Computed values

According to DFT (r2SCAN), CaGaAlS₄ [I4̄, #82] has a unit-cell volume (Z = 2) of 323.7 Å³.
At the r2SCAN+rVV10 level, AlSiTe3 [P-31m] shows a volume of the unit cell of 292.6 Å³ and a number of atoms in the cell of 10.
At the DFT (PBEsol) level, Sr₂PbSnO [P4/mmm, #123] shows a unit cell volume (5 atoms) of 128.2 Å³.
According to DFT (r2SCAN), V₃Os₅Si [P3m1, #156] has a conventional cell volume of 121.0 Å³ and a number of formula units Z of 1.